First-principles data

At the PBEsol+DMFT at 600 K with a fixed double counting level, As2LiMnNa2 [Ibam, no. 72] shows a magnetic-ion contribution to the states at the poorer edge of the DMFT gap (0 if there is no gap or a wide band sets it) of 0.00 %.

At the r²SCAN+DMFT at 600 K with a fixed double counting level, FeCo3Rh4Si4 [Pm] (double counting: fixed, bands: r2scan, kelvin: 600) shows a magnetic-ion contribution to the states at the poorer edge of the DMFT gap (0 if there is no gap or a wide band sets it) of 0.00 %.

At the PBEsol+DMFT at 600 K with a fixed double counting level, C6Mn20Nb3 [Fm-3m, no. 225] (double counting: fixed, bands: pbesol, kelvin: 600) shows a magnetic-ion contribution to the states at the poorer edge of the DMFT gap (0 if there is no gap or a wide band sets it) of 0.00 %.

At the PBEsol+DMFT at 600 K level, Cu3MgRh2O6 [C2/m] (double counting: following, bands: pbesol, kelvin: 600) shows a magnetic-ion contribution to the states at the poorer edge of the DMFT gap (0 if there is no gap or a wide band sets it) of 0.00 %.